Simulation summary

r2SCAN predicts that Y$_{2}$Ni$_{2}$Sn (Immm, #71) has a zz component of the Y electric-field-gradient tensor in its principal axis system of 4.12 ×10²¹ V/m², an yttrium electric field gradient (EFG) asymmetry parameter of 0.14, a zz component of the Ni electric-field-gradient tensor in its principal axis system of 5.68 ×10²¹ V/m², a nickel electric field gradient (EFG) asymmetry parameter of 0.62, a modulus of the nickel nuclear quadrupole coupling e²Qq/h of 22.2 MHz and a max. NQR freq. (Ni) of 11.8 MHz.
r2SCAN+rVV10 gives Ta$_{2}$Se (P4/nmm, #129) a zz component of the Se electric-field-gradient tensor in its principal axis system of 6.57 ×10²¹ V/m² and a selenium electric field gradient (EFG) asymmetry parameter of 0.00.
r2SCAN+rVV10 gives AgB$_{2}$PO$_{6}$ (C2/c, #15) a zz component of the Ag electric-field-gradient tensor in its principal axis system of -9.65 ×10²¹ V/m², a silver electric field gradient (EFG) asymmetry parameter of 0.82, a zz component of the B electric-field-gradient tensor in its principal axis system of 2.59 ×10²¹ V/m², a boron electric field gradient (EFG) asymmetry parameter of 0.08, a modulus of the boron nuclear quadrupole coupling e²Qq/h of 2.54 MHz and a max. NQR freq. (B) of 1.27 MHz.
r2SCAN gives NaCoNbSe$_{3}$ (P2$_{1}$/m, #11) a zz component of the Na electric-field-gradient tensor in its principal axis system of 0.60 ×10²¹ V/m², a sodium electric field gradient (EFG) asymmetry parameter of 0.31, a modulus of the sodium nuclear quadrupole coupling e²Qq/h of 1.51 MHz, a max. NQR freq. (Na) of 0.769 MHz, a zz component of the Co electric-field-gradient tensor in its principal axis system of 5.46 ×10²¹ V/m² and a cobalt electric field gradient (EFG) asymmetry parameter of 0.78.
r2SCAN gives Ba$_{2}$RuOsO$_{6}$ (R$\bar{3}$m, #166) a zz component of the Ru electric-field-gradient tensor in its principal axis system of 6.45 ×10²¹ V/m², a ruthenium electric field gradient (EFG) asymmetry parameter of 0.00, a modulus of the ruthenium nuclear quadrupole coupling e²Qq/h of 71.7 MHz and a max. NQR freq. (Ru) of 21.5 MHz.
r2SCAN predicts that MgAg6Ga5 (C2/m) has a zz component of the Mg electric-field-gradient tensor in its principal axis system of -1.04 ×10²¹ V/m², a magnesium electric field gradient (EFG) asymmetry parameter of 0.17, a modulus of the magnesium nuclear quadrupole coupling e²Qq/h of 5.02 MHz and a max. NQR freq. (Mg) of 1.50 MHz.
r2SCAN predicts that SmMgPd (P$\bar{6}$2m, #189) has a zz component of the Mg electric-field-gradient tensor in its principal axis system of 0.43 ×10²¹ V/m², a magnesium electric field gradient (EFG) asymmetry parameter of 0.61, a modulus of the magnesium nuclear quadrupole coupling e²Qq/h of 2.06 MHz and a max. NQR freq. (Mg) of 0.581 MHz.
r2SCAN predicts that Sc$_{6}$Pt$_{2}$S (P2$_{1}$/c, #14) has a zz component of the S electric-field-gradient tensor in its principal axis system of -1.20 ×10²¹ V/m², a sulfur electric field gradient (EFG) asymmetry parameter of 0.94, a modulus of the sulfur nuclear quadrupole coupling e²Qq/h of 2.01 MHz and a max. NQR freq. (S) of 1.14 MHz.